First-principles data

1. monoclinic LiSrBiMoO6 (P2_1): HSE06 calculated band gap 3.41 eV
2. monoclinic La4Ni2Al5 (P2/m): r2SCAN colour CIELAB (L*) 80, colour CIELAB (a*) 0.00, colour CIELAB (b*) 3, colour CIELAB (C*) 3
3. orthorhombic Pb2MgWO6, 300 K: r2SCAN frequency below which heat is carried in 100 nm grains (50%) 54 cm-1, frequency below which heat is carried in 100 nm grains (90%) 343 cm-1
4. tetragonal Ba2Pd4AgBi3 (P-4m2): r2SCAN+rVV10 mean Bader basin volume (Ba) 26.6 Å³, mean Bader basin volume (Pd) 23.0 Å³, mean Bader basin volume (Ag) 21.7 Å³, mean Bader basin volume (Bi) 27.8 Å³